Simulation summary

Compound & Space group & Case & Method & Remark & Result \\
\hline
Ag2AlSbS4 & P1 & - & DFT-r2SCAN & - & rigidity modulus 13.6 GPa; elastic modulus (E) 37.0 GPa; Poisson ratio (ν) 0.36; crystal density 4.48 g/cm3; bulk modulus B 39.7 GPa; elastic anisotropy index Aᵁ 1.9 \\
Y3Ge5(001)/ThOSe(001) junction & - & - & r2SCAN+rVV10 & this method failed a lab check: work of separation & work of separation 0.82 J/m² \\
K2LiSb3O9 & P-3 & - & an optimally tuned hybrid (PBE-based) & - & tuned fraction of short-range exact exchange 27.6 %; spread of the Wannier function used for tuning 0.91 Å² \\
alpha-SnO & - & defect pair of a K dopant on a Sn site and a K dopant on a Sn site & DFT-r2SCAN & - & energy of the lowest-lying structure found with net charge -2 and pair distance 4.94 Å, referenced to the closest pair -0.04 eV \\
Ru(0001)/CaIn2P2(0001) junction & - & - & r2SCAN+rVV10 & - & minimum distance across the interface d_min 2.62 Å; interfacial dipole 0.51 eV \\
CaIn2F8 & C2/m & - & DFT-r2SCAN & - & Ca root mean square displacement (1D RMSD) at 298 K 0.100 Å; In root mean square displacement (1D RMSD) at 298 K 0.089 Å; F root mean square displacement (1D RMSD) at 298 K 0.134 Å \\
DyZn5Al3 & I4/mmm & - & DFT-r2SCAN & - & bare intraband plasma frequency ħω_p 3.41 eV; unscreened plasma energy (minimum over polarisation directions) 3.16 eV; first (lowest) plasmon energy 14.02 eV; −ε′/ε″ (633 nm) 0.36; solar energy absorption of an opaque layer 30 %; VLT (10 nm film) 12 % \\
beta-MnNi & - & - & DFT-PBEsol & - & current-weighted average electron MFP ⟨ℓ⟩ at 300 K 61 nm; spin polarisation of the current towards the majority spin 83 % \\